Crystal; Symmetry; Theory; States at the Fermi level per eV per atom of its element (V 3d); States at the Fermi level per eV per atom of its element (Pd 4d); States at the Fermi level per eV per atom of its element (B 2p)
orthorhombic VPdB; Cmcm; r²SCAN; 1.38; 0.37; 0.077